| compound | space group | theory | vibrational entropy S<sub>vib</sub> at T = 50 K [J/(mol K)] | vibrational entropy S<sub>vib</sub> at T = 100 K [J/(mol K)] | vibrational entropy S<sub>vib</sub> at T = 200 K [J/(mol K)] | vibrational entropy S<sub>vib</sub> at T = 298 K [J/(mol K)] | vibrational entropy S<sub>vib</sub> at T = 600 K [J/(mol K)] | vibrational entropy S<sub>vib</sub> at T = 1000 K [J/(mol K)] | measured |
|---|---|---|---|---|---|---|---|---|---|
| CaAgP (calcium silver phosphide) | P-62m, no. 189 | DFT (r2SCAN) | 12.0 | 36.0 | 75.9 | 102.9 | 153.6 | 191.4 | - |
| Ba<sub>2</sub>FeRuO<sub>6</sub> (barium iron ruthenium oxide) | Fm-3m, no. 225 | r2SCAN+U | 13 | 56 | 148 | 224 | 381 | 504 | - |
| LaIn<sub>3</sub>S<sub>6</sub> (lanthanum indium sulfide) | P2<sub>1</sub>/m, no. 11 | DFT (r2SCAN) | 40 | 114 | 241 | 330 | 498 | 623 | - |
| SnSb<sub>4</sub>Se<sub>7</sub> | P-3m1, no. 164 | r2SCAN+rVV10 | 95 | 238 | 425 | 540 | 746 | 899 | - |
| Tl<sub>2</sub>GeS<sub>3</sub> | P-1, no. 2 | r2SCAN+rVV10 | 64.8 | 124.2 | 205.2 | 259.2 | 359.4 | 435.0 | - |
| BiSc(BO<sub>3</sub>)<sub>2</sub> | R-3, no. 148 | DFT (r2SCAN) | 14 | 48 | 117 | 176 | 309 | 424 | - |
| ZnTiF<sub>6</sub> (zinc titanium fluoride) | R-3, no. 148 | DFT (r2SCAN) | 14.4 | 52.8 | 129.6 | 190.4 | 316.0 | 414.4 | - |
| SrAlTaO<sub>5</sub> (strontium aluminum tantalum oxide) | C2/c, no. 15 | DFT (r2SCAN) | 12.0 | 40.0 | 100.0 | 152.8 | 269.6 | 365.6 | - |
| Zn<sub>4</sub>P<sub>6</sub>ON<sub>12</sub> | I-43m, no. 217 | DFT (r2SCAN) | 12 | 58 | 179 | 294 | 584 | 846 | - |
| wurtzite InSb | P6<sub>3</sub>mc, no. 186 | r2SCAN+rVV10 | 17.2 | 38.8 | 68.6 | 87.6 | 121.8 | 147.2 | InSb (zincblende, F-43m): standard entropy = 86.2 J/(mol K) (298 K) |
| Ca<sub>2</sub>OsH<sub>6</sub> (calcium osmium hydride) | Fm-3m, no. 225 | DFT (r2SCAN) | 8.1 | 32.4 | 77.4 | 115.2 | 210.6 | 302.4 | - |
| C<sub>6</sub>H<sub>4</sub>CuN<sub>6</sub>O<sub>2</sub> | P2<sub>1</sub>/m, no. 11 | r2SCAN+rVV10 | 28 | 76 | 162 | 234 | 418 | 604 | - |
| Ca2AuN | Cmcm | DFT (r2SCAN) | 23.2 | 51.6 | 98.8 | 133.2 | 199.2 | 249.2 | - |
| Rb2KCrF6 | I4/m | r2SCAN+U | 47 | 120 | 235 | 319 | 481 | 606 | - |
| KRhF<sub>6</sub> (potassium rhodium fluoride) | R-3, no. 148 | DFT (r2SCAN) | 34.4 | 85.6 | 168.8 | 231.2 | 356.0 | 455.2 | - |
| Cu<sub>2</sub>NiO<sub>3</sub> (copper nickel oxide) | Pmmn, no. 59 | r2SCAN+U | 6.6 | 28.8 | 80.4 | 124.8 | 217.8 | 291.6 | - |
| Ba<sub>6</sub>Mg<sub>7</sub>H<sub>26</sub> (barium magnesium hydride) | Immm, no. 71 | DFT (r2SCAN) | 66 | 179 | 378 | 550 | 994 | 1420 | - |
| Ba<sub>2</sub>MgAsP | Cmc2<sub>1</sub>, no. 36 | r2SCAN+rVV10 | 26.5 | 72.5 | 142.5 | 189.0 | 274.0 | 337.0 | - |
| BaGa<sub>2</sub>Te<sub>4</sub> (barium gallium telluride) | P4/nbm, no. 125 | r2SCAN+rVV10 | 60.2 | 139.3 | 245.0 | 311.5 | 431.9 | 520.1 | - |
| LaAgMo<sub>2</sub>O<sub>8</sub> (lanthanum silver molybdenum oxide) | I-4, no. 82 | DFT (r2SCAN) | 32 | 95 | 206 | 290 | 469 | 614 | - |
| AgAlTeSe | I2<sub>1</sub>2<sub>1</sub>2<sub>1</sub>, no. 24 | r2SCAN+rVV10 | 32.8 | 70.4 | 124.4 | 160.4 | 227.6 | 278.0 | - |
| AgP<sub>15</sub> (silver phosphide) | P-1, no. 2 | r2SCAN+rVV10 | 42 | 115 | 264 | 387 | 640 | 838 | - |
| MnInGaF<sub>6</sub> (manganese indium gallium fluoride) | P312, no. 149 | r2SCAN+U | 44.1 | 100.8 | 198.0 | 270.9 | 415.8 | 527.4 | - |
| La3InO6 | Cmc21 | DFT (r2SCAN) | 21 | 72 | 172 | 250 | 409 | 533 | - |
| YCu<sub>7</sub>O<sub>12</sub> (yttrium copper oxide) | Im-3, no. 204 | DFT (r2SCAN) | 12 | 64 | 208 | 342 | 640 | 882 | - |
| HfP<sub>2</sub> (hafnium phosphide) | Pnma, no. 62 | DFT (r2SCAN) | 4.8 | 19.8 | 52.2 | 77.4 | 126.3 | 163.8 | - |
| V<sub>2</sub>O<sub>3</sub>F | Cmcm, no. 63 | r2SCAN+U | 3.6 | 18.0 | 59.4 | 98.4 | 186.6 | 259.2 | - |
| BaPbSi<sub>2</sub>O<sub>6</sub> | Cmcm, no. 63 | DFT (r2SCAN) | 29 | 77 | 158 | 222 | 363 | 481 | - |
| FePd5 | Cmmm | DFT (r2SCAN) | 19.8 | 72.0 | 156.6 | 212.4 | 314.4 | 390.6 | - |
| BaLa<sub>2</sub>O<sub>4</sub> (barium lanthanum oxide) | Pnma, no. 62 | DFT (r2SCAN) | 21.0 | 65.1 | 144.9 | 204.4 | 318.5 | 406.0 | - |
| SrPtGe3 | I4mm | DFT (r2SCAN) | 23.5 | 72.5 | 145.0 | 192.0 | 277.5 | 340.5 | - |
| Cs<sub>2</sub>NaCoF<sub>6</sub> (cesium sodium cobalt fluoride) | C2/m, no. 12 | r2SCAN+U | 42 | 113 | 232 | 317 | 481 | 606 | - |